r2SCAN+rVV10 predicts that tetragonal BeAg2SiTe4 [I-4, no. 82] has an elastic modulus c$_{16}$ of -0.2 GPa.
HSE06 with r2SCAN's spin-orbit shift predicts that SnSe2 on SnS2 has a computed band gap of the bottom layer of 2.46 eV and a computed band gap of the top layer of 1.45 eV.
r2SCAN with HSE06 band edges predicts that a substitutional N impurity at the O site (N$_\text{O}$) in cristobalite-type boron arsenate (defect formation energy minimized over growth conditions) (remark: further charges may be stable) has a formation energy (E$_F$ = E$_g$/2) of 4.12 eV.
HSE06 gives InMg$_2$SbO$_6$ [R3] an optical permittivity ε$_{opt}$ of 3.57, a n of 1.89, an optical anisotropy Δn of 0.008, a normal-incidence reflectivity from ε$_∞$ of 0.095 and an electronic dipole polarizability of 12.4 Å³ per formula unit.
r2SCAN with HSE06 band edges predicts that antisite Se on the S sublattice (Se$_\text{S}$) in GaPSeS$_3$ [P1] (Wyckoff 1a (0.15, 0.09, 0.74), at the chemical potential limit that most favors the defect) (remark: further charges may be stable) has an energy of formation for net charge +1 with the electron chemical potential at the VBM of -0.11 eV and an energy of formation for net charge 0 with the electron chemical potential at the VBM of 0.03 eV.
r2SCAN with HSE06's shift gives amorphous Hf48Ba40Ti12 oxide (remark: a learned potential made the glass) a computed Tauc optical gap of 4.74 eV and a refractive index at a wavelength of 633 nm of 1.951.
r²SCAN gives Ru$_3$TaSc$_2$ [Cmmm] a modulus of rigidity (G) of 97.4 GPa, an elastic modulus (E) of 250 GPa, a Poisson ratio of 0.28, a ρ of 9.89 g cm⁻³, a bulk modulus −V(∂P/∂V) of 190 GPa and a universal anisotropy index A^U of 0.29.
HSE06 gives SnGe$_2$SeTe$_2$ [P$\bar{3}$m1] a computed minimum direct energy gap of 0.220 eV.
r²SCAN predicts that lanthanum copper oxytelluride [P4/nmm] has a mean atomic volume of 20.5 A^3/atom.
r²SCAN predicts that Al$_2$Au$_4$Y$_3$ [C2/m] has an enthalpy of formation of -0.89 eV per atom.
r2SCAN+rVV10 gives Y$_6$PTe$_5$ [C2/m] a V$_{zz}$(P) of 0.30 ×10²¹ V/m² and a P quadrupolar asymmetry parameter η$_Q$ of 0.25.
PBEsol+DMFT gives IrMn$_3$Ti$_2$Hf$_2$ [Pmmm] a largest screened d-shell local moment in the paramagnetic phase of 0.478 μB, a largest equal-time local magnetic moment of any d shell of 1.942 μB and a quasiparticle mass enhancement 1/Z of 1.420.
HSE06 predicts that KCsTeF$_6$ [P312] has a photon energy at which the absorption coefficient reaches 10 μm⁻¹ of 5.535 eV, a 589 nm reflectivity of 3.591 %, a RI at 589 nm of 1.468, a k (589 nm) of 0.000, a RI at 193 nm of 0.905 and a k (193 nm) of 1.269.
r2SCAN+rVV10 gives GePtS$_3$Se [Pm] a computed minimum direct energy gap of 1.345 eV.
r2SCAN+U predicts that WTlKF$_6$ [P$\bar{3}$1c] has a magnitude of the W spin magnetic moment with spin-orbit coupling of 0.92 μB and a total m$_s$ (with SOC) of 1.92 μB per formula unit.
r²SCAN gives CaYCuSi3 [Fmmm] a reflectance (λ = 450 nm) of 41 %, a reflectance (λ = 550 nm) of 46 %, a reflectance (λ = 633 nm) of 47 % and a reflectance (λ = 650 nm) of 48 %.
r²SCAN gives HfRhAg$_3$O$_5$ [C2/m] an enthalpy of formation of -1.41 eV per atom.
r²SCAN predicts that antiperovskite InLa$_3$N has a modulus of rigidity (G) of 45 GPa and an elastic modulus (E) of 112 GPa.
r²SCAN gives Al$_4$Zr$_3$C$_6$ [R$\bar{3}$m] a phonon cutoff frequency of 812 1/cm, a ⟨ω$_{ph}$⟩ of 425 1/cm, a Debye temperature θ$_D$ from the average phonon frequency of 815 K, a width of the largest phonon bandgap of 15 1/cm, a ZPE of 79.0 meV per atom and an isochoric specific heat capacity (298 K) of 0.502 J/g·K.
PBEsol gives AlZn$_2$NO$_2$ [Cmc2$_1$] (remark: without LO-TO splitting) a highest phonon wavenumber at q = 0 (without LO–TO splitting) of 763 1/cm.
r²SCAN gives the (100) surface plane of Rh$_5$NiMg$_2$B$_2$ [P4/mbm] (top layer Rh, then Mg) a surface formation energy of 2.18 J/m².
r2SCANh predicts that AgSbSe [Pnma] has an enthalpy of formation of -0.16 eV per atom.
r2SCAN+rVV10 predicts that PbAc3Te2 [Immm] has an average Pb Bader charge of -2.04 e, an average Ac Bader charge of 1.69 e and an average Te Bader charge of -1.51 e.
r²SCAN gives PtFe$_8$Nb$_3$ [R3m] a magnitude of the Pt spin magnetic moment with spin-orbit coupling of 0.22 μB and a total m$_s$ (with SOC) of 16.96 μB per formula unit.